First-principles data

Task: estimate the PBE+U result for BaLaCoO4 (space group Aea2).
Answer: volume of the unit cell 412.7 Å³, number of atoms in the cell 28 and volume per atom 14.74 Å³

Task: estimate the MACE-MPA-0+D3(BJ) (machine-learned potential) result for Bi2S3 (space group R-3m).
Answer: volume of the unit cell (hexagonal axes) 387.4 Å³, number of atoms in the cell 15 and volume per atom 25.83 Å³

Task: estimate the r²SCAN result for LiMgPdSb (space group F-43m).
Answer: volume of the unit cell (Z = 4) 276.6 Å³

Task: estimate the SOGGA result for tin dioxide (space group I4/m).
Answer: volume of the unit cell 363.5 Å³ and number of formula units Z 8

Task: estimate the r²SCAN result for MgGeIrO6 (space group P-31c).
Answer: volume of the unit cell (Z = 2) 191.0 Å³ and volume per atom 10.61 Å³

Task: estimate the r2SCAN+D3(BJ)-ATM+SOC result for SrAgTaS4 (space group P2_1/m).
Answer: volume of the unit cell 341.0 Å³ and number of formula units Z 2

Q: What does r2SCAN+rVV10 give for LaCuSb (space group P6_3/mmc)?
A: The volume of the unit cell is 146.8 Å³ and the number of formula units Z is 2.

Task: estimate the r2SCAN+rVV10 result for RbAu2Br7 (space group P1).
Answer: volume of the unit cell 311.7 Å³, number of formula units Z 1 and volume per atom 31.17 Å³

Task: estimate the r2SCAN+U result for Cs3Li2CeBr8 (space group P-3m1).
Answer: volume of the unit cell 548.0 Å³ and number of formula units Z 1

Q: What does PBEsol give for Sr2In2Se5 (space group Ima2)?
A: The volume of the unit cell (36 atoms) is 1048 Å³.

Task: estimate the HSE06 result for AuInSSe (space group I212121) (remark: doubtful: this method may have relaxed the cell to another structure than the given one).
Answer: volume of the unit cell (Z = 4) 415.8 Å³

Task: estimate the r²SCAN result for Sc3AsSe2 (space group Immm).
Answer: volume of the unit cell 245.6 Å³ and number of formula units Z 2

Q: What does SevenNet-0 (machine-learned potential) give for Ca2Y2AgAuSe2Te4 (space group Amm2)?
A: The volume of the unit cell (Z = 2) is 670.3 Å³.

Task: estimate the rigid-ion Morse (force field) result for SnGe2O6 (space group C222).
Answer: volume of the unit cell 345.7 Å³ and number of formula units Z 2

Task: estimate the r²SCAN result for La3Ta2N6 (space group I4/mmm).
Answer: volume of the unit cell (Z = 2) 334.2 Å³

Task: estimate the PET-OMat-S (machine-learned potential) result for Ba3La3AlGa2Si3 (space group C2).
Answer: volume of the unit cell 731.3 Å³, number of atoms in the cell 24 and volume per atom 30.47 Å³

Task: estimate the r2SCAN+rVV10 result for Ta3CoAu2Zn6 (space group Cmmm) (remark: not the ground state).
Answer: volume of the unit cell (24 atoms) 359.3 Å³

Task: estimate the r²SCAN result for ZnGa2P2S (space group Cmc2_1).
Answer: volume of the unit cell (24 atoms) 482.9 Å³

Task: estimate the PBEsol result for AlB3Sb4 (space group Cm).
Answer: volume of the unit cell (Z = 2) 326.7 Å³ and volume per atom 20.42 Å³

Q: What does PBEsol give for Y2Co2In (space group Immm)?
A: The volume of the unit cell (10 atoms) is 190.8 Å³ and the volume per atom is 19.08 Å³.

Q: What does PET-OMat-S (machine-learned potential) give for Ru2GeZn (space group P4/mmm)?
A: The volume of the unit cell (4 atoms) is 55.60 Å³ and the volume per atom is 13.90 Å³.

Task: estimate the r²SCAN result for MgCu4Au (space group F-43m).
Answer: volume of the unit cell 325.4 Å³ and number of atoms in the cell 24

Q: What does r²SCAN give for Sc2Fe12P7 (space group Pm)?
A: The volume of the unit cell is 253.1 Å³ and the number of formula units Z is 1.

Task: estimate the r²SCAN result for VNi5Ir6 (space group Immm).
Answer: volume of the unit cell 302.9 Å³ and number of atoms in the cell 24

Q: What does PET-OMat-S (machine-learned potential) give for Ga2AlBSb4 (space group R3m)?
A: The volume of the unit cell (hexagonal axes, 24 atoms) is 650.2 Å³.

Q: What does r²SCAN give for gamma-LiAlSiO4?
A: The volume of the unit cell (28 atoms) is 322.3 Å³ and the volume per atom is 11.51 Å³.

Q: What does r2SCAN+rVV10 give for Al2TiTe5 (space group P-1)?
A: The volume of the unit cell is 1026 Å³ and the number of formula units Z is 4.

Task: estimate the PBEsol result for Si7C (space group Pm).
Answer: volume of the unit cell 137.8 Å³, number of formula units Z 1 and volume per atom 17.22 Å³

Q: What does r²SCAN give for TiCu3 (space group P4/mmm)?
A: The volume of the unit cell (Z = 1) is 51.08 Å³.

Q: What does LDA give for CsAlAsH (space group P3m1)?
A: The volume of the unit cell is 93.10 Å³ and the number of formula units Z is 1.

Q: What does r2SCAN+rVV10 give for Bi2WTe5 (space group P-1)?
A: The volume of the unit cell (80 atoms) is 2689 Å³.

Q: What does WC give for cubic germanium telluride (space group Fm-3m)?
A: The volume of the unit cell (Z = 4) is 205.4 Å³ and the volume per atom is 25.67 Å³.